Formula, Symmetry, System, Functional, Remark, Result
Zn2Al3CrO8, R-3m, -, r2SCAN+U, -, VB1–VB2 splitting in the spin channel of the VBM 0.03 eV
LaAl2Si2, P-3m1, -, r2SCAN+rVV10, -, compression modulus 79 GPa
La5Zn2Sn, I4/mcm, -, SCAN+rVV10, -, theoretical electronic band gap 0.00 eV
Y5Sn4, Pnma, -, r2SCAN, -, average QTAIM atomic volume of Y 18.1 Å³; average QTAIM atomic volume of Sn 41.3 Å³
Ca5Pd2, C2/c, -, r2SCAN, -, electric field gradient Vzz at Pd 3.65 ×10²¹ V/m²; Pd-site field-gradient asymmetry parameter 0.53; Pd quadrupolar coupling constant CQ (absolute value) 58.2 MHz; highest ν_NQR(Pd) 16.6 MHz
CaOsF6, R-3, -, r2SCAN shifted to the HSE06 gap, -, long-wavelength refractive index 1.54; electronic part of the relative permittivity (εel) 2.36; real part of the complex refractive index at 589 nm 1.56; double refraction at long wavelengths 0.023; Δn at 589 nm 0.048; direct-transition absorption onset at α = 1 × 10⁴ cm⁻¹ 2.36 eV
amorphous Al2O3-doped HfO2 (13.6 mol% Al2O3), -, -, r2SCAN+rVV10, a learned potential made the glass, average Born effective charge of Al 3.02 e; average Born effective charge of Hf 4.86 e; average Born effective charge of O -2.35 e
Sc4Ni3Pd, R-3m, -, r2SCAN, -, ΔHf -0.57 eV/atom
BaAgSn2S6, C2/c, -, r2SCAN+rVV10, elastically unstable, volumetric mass density 4.34 g/cm^3
ordered Ba0.5Ca0.5ZnGe, P-3m1, -, r2SCAN, -, Im ε_inter at ħω = 3 eV 9.7; Im ε_inter at ħω = 5 eV 6.7
Zr2Ti2NbN5, R3m, "Nb_Ti× defect (site 2 of 2), 40-atom cell, chemical potentials of the pure elements", r2SCAN, "doubtful: the cells may differ in a second way, such as a distortion that only some of them made, so their differences needn't come from the stated change", energy of formation 1.29 eV
ordered W0.5Mo0.5S0.5Se1.5, P2_1/m, P = 1 GPa, vdW-DF2, -, conduction-band effective mass 0.79 m_0
NbMo, Cmmm, -, r2SCAN, -, single-crystal elastic constant C44 118 GPa; single-crystal elastic constant C55 69.0 GPa; single-crystal elastic constant C66 37.9 GPa
Yb2CdS4, Fd-3m, -, r2SCAN, -, local spin moment on Yb 0.76 Bohr magnetons
CsRbHBr, R3m, -, r2SCAN+D3(BJ)-ATM, -, largest normal-mode wavenumber at the simulation cell's Brillouin-zone center 546.0 cm⁻¹
In3Al3Sb2As4, P3m1, P = 2 GPa, LDA, -, theoretical electronic band gap 0.15 eV